Simulation summary

Q: What does DFT-PBEsol give for LiLaTe2 (R-3m)?
A: The Θ_D (elastic) is 186.2 K.

Task: estimate the r²SCAN+rVV10 result for La8P3Se4F (R-3m).
Answer: unscreened free-electron (Drude) plasma energy 2.84 eV, minimum unscreened plasma energy over polarizations 2.76 eV, energy of the lowest plasmon mode 1.85 eV, width of the transparent region above the plasmon frequency 0.00 eV, α_s (opaque sample) 53 % and daylight transmission at 10 nm thickness 79 %

Task: estimate the r²SCAN+rVV10 with HSE06 band edges result for a H_{i} center in Sr4SbAsO (I4mm).
Answer: (1-/1+) charge transition level above the VBM 0.80 eV and (1-/1+) charge transition level below the CBM 0.94 eV

Task: estimate the PBE0 result for SrCdO2 (R-3m).
Answer: calculated minimum direct energy gap 4.229 eV

Task: estimate the DFT-r2SCAN result for interstitial Al in amorphous Ta2O5 (mean over sites) (remark: the same calculation in HSE06 failed its lab check; a learned potential made the glass).
Answer: (2+/3+) charge transition level above the VBM 3.44 eV, (1+/2+) charge transition level above the VBM 3.30 eV and (1+/3+) charge transition level above the VBM 3.37 eV

Task: estimate the DFT-r2SCAN result for Ni2GaGe (P63/mmc).
Answer: atomic volume 12.8 Å³/atom

Q: What does DFT-r2SCAN give for Cu5SnGe (P4/mmm)?
A: The bulk elastic modulus is 121 GPa.

Task: estimate the DFT-r2SCAN result for TlGd(SeO4)2 (P-3m1).
Answer: electric field gradient V_zz at Se -7.22 ×10²¹ V/m² and η of the EFG at Se 0.00